DFT results

Task: estimate the PET-OMat-S (machine-learned potential) result for CsAg3S2 (cesium silver sulfide) in C2/m.
Answer: unit cell volume (24 atoms) 602.4 Å³